Zr4AlC2Sb (space group P-6m2, no. 187)
functional: PET-MAD-S 1.6 (machine-learned potential)
unit-cell volume: 141.2 Å³
number of formula units Z: 1

LaBi2 intermetallic (space group Cmce, no. 64)
functional: DFT (PBEsol)
cell volume: 774.1 Å³
number of atoms in the cell: 24

NbPt3 intermetallic (space group Pmmn, no. 59)
functional: PET-MAD-S 1.6 (machine-learned potential)
volume of the unit cell: 125.4 Å³
number of atoms in the cell: 8
volume per atom: 15.67 Å³

Cu2CdGeSe2S2 (space group P1)
functional: MACE-MPA-0 (machine-learned potential)
unit-cell volume: 177.7 Å³
number of formula units Z: 1

rock-salt caesium hydride
functional: PET-MAD-S 1.6 (machine-learned potential)
conventional cell volume: 259.0 Å³
number of formula units Z: 4

AlGa4PAs4 (space group R3m, no. 160)
functional: PET-MAD-S 1.6 (machine-learned potential)
unit cell volume (hexagonal axes): 669.1 Å³
number of atoms in the cell: 30
volume per atom: 22.30 Å³

FeCoGa2 intermetallic (space group P4/mmm, no. 123)
functional: r2SCAN meta-GGA
volume of the conventional unit cell (4 atoms): 48.88 Å³
volume per atom: 12.22 Å³

Hg3Bi2P4 (space group Pm)
functional: r2SCAN+rVV10
volume of the unit cell (72 atoms): 1781 Å³

PtNi3Ge2Si2 (space group Pm)
functional: DFT (PBEsol)
cell volume (8 atoms): 106.2 Å³

nickel copper germanide (Ni5CuGe3) (space group P63/mcm, no. 193)
functional: r2SCAN meta-GGA
unit cell volume (18 atoms): 210.2 Å³

bcc Ar (space group Im-3m)
functional: r2SCAN+D3(BJ)
remark: doubtful: two programs disagree under rVV10
volume of the unit cell: 76.15 Å³
number of atoms in the cell: 2

ZnRhIn2 intermetallic (space group P4/mmm, no. 123)
functional: SevenNet-0 (machine-learned potential)
unit cell volume (4 atoms): 72.72 Å³

titanium tungsten aluminum carbide (TiWAlC) (space group P-6m2, no. 187)
functional: r2SCAN meta-GGA
unit-cell volume (Z = 2): 107.0 Å³

SrGeF2I2 (space group R-3m, no. 166)
functional: rev-vdW-DF2
cell volume (hexagonal axes, 18 atoms): 475.7 Å³

lithium metaaluminate (space group P41212, no. 92)
functional: BLYP
cell volume V (Z = 4): 174.4 Å³

Ti2AsTe2 (space group R-3m)
functional: r2SCAN+rVV10
conventional cell volume (hexagonal axes): 345.5 Å³
number of atoms in the cell: 15